[r²SCAN] VMoP2 (space group P-3m1): shear modulus = 148 GPa, Young's modulus = 357 GPa, Poisson ratio = 0.21, density = 6.28 g/cm³, hydrostatic bulk modulus = 198 GPa, universal anisotropy index = 0.82
[r²SCAN+rVV10 with HSE06 band edges] cubic InP(110) on a half-Heusler NbFeSb(110) substrate: valence offset (film less substrate) = -0.812 eV, conduction offset (film less substrate) = -0.686 eV
[HSE12s] Na2CN2 (space group C2/m): calculated band gap = 4.39 eV
[HSE06 on a learned potential's paths] Rb2NiF6 (space group Fm-3m), migration of the Rb vacancy, ion charge: 1, path: the easiest: migration barrier = 1.01 eV